Computed values

self-consistent phonons (a learned potential corrected by r²SCAN, on DFT's structure as the potential relaxed it when warm) run on Ti₆MgCa₅O₁₈ [P3, trigonal], temperature: 300 finished: minimum static SCPH frequency in the supercell at 300 K with a machine-learned potential corrected to r2SCAN = 51 cm-1, static ω of the softest cell-doubling phonon (T = 300 K, SCPH, r²SCAN-corrected ML potential) = 51 cm-1, static ω(Γ) of the lowest optical branch at T = 300 K (SCPH, ML potential corrected to r2SCAN) = 94 cm-1, static frequency of the lowest zone-center optical phonon, if polar, at 300 K (SCPH, r2SCAN-corrected potential) = 94 cm-1, degree of anharmonicity at 300 K with zero-point vibrations included (SCPH, ML potential corrected to r2SCAN) = 0.25, SCPH atomic volume at 300 K using an r2SCAN-corrected potential = 11.29 Å³/atom